Computed values

Compound, Symmetry, System, Functional, Remark, Result
SbAsTe3, No. 12, p-type transport, r2SCAN + spin-orbit coupling, "The undoped crystal's own electrons and holes change the coefficient by 10 μV/K or more up to 10¹⁸ per cm³ at 300 K, up to 10¹⁹ at 600 K and up to 10²⁰ at 900 K, and the second set's often at heavier doping and lower temperature too. Those values, of which some even have their sign reversed, hang on the gap, and on giving electrons and holes the same relaxation time. r2SCAN usually makes a gap too narrow. HSE06 gives these bands a gap of 0.35 eV", S at carrier concentration 1e+18 cm⁻³ and T = 900 K -61 μV K⁻¹; S at carrier concentration 1e+19 cm⁻³ and T = 900 K -29 μV K⁻¹; S at carrier concentration 1e+20 cm⁻³ and T = 900 K 171 μV K⁻¹; S at carrier concentration 1e+21 cm⁻³ and T = 900 K 129 μV K⁻¹
KNd2NbO6, C2/m, -, r²SCAN, -, number of electrons in occupied 2p states per O atom 4.9; mean energy of the filled oxygen 2p states measured from the valence band edge -1.78 eV
HoRh3C, No. 221, -, r²SCAN, -, number of electrons in occupied 5d states per Ho atom 2.0; normalized first moment of the occupied Ho 5d projected density of states about E_F -3.34 eV; number of electrons in occupied 4d states per Rh atom 8.1; normalized first moment of the occupied Rh 4d projected density of states about E_F -3.01 eV; number of electrons in occupied 2p states per C atom 3.1; normalized first moment of the occupied C 2p projected density of states about E_F -6.03 eV
C8H16, P21/c, -, r2SCAN+rVV10, -, E_above_hull 31 meV per atom; atomisation energy per atom 4.31 eV per atom; density 1.06 g/cm3
Ag2CrF8, No. 2, -, r²SCAN, -, electron effective mass along a direction 4° from [100] 0.43 mₑ; electron effective mass m_e* at 7° from the (001) normal 3.3 mₑ; electron effective mass at 8° from the b axis 12 mₑ
K2GaH5, No. 123, -, vdW-DF3-opt1, -, lowest q = 0 optical phonon frequency ν_opt (minus sign if imaginary) 90.04 cm^-1
Sc2NiOs3, No. 166, -, r²SCAN, -, real part of the relative permittivity at 633 nm -2.8; imaginary part of the dielectric constant at a wavelength of 633 nm 37
MgNbCo2 (110), No. 123, 6.4 Å thick film, HSE, doubtful, electron work function 4.30 eV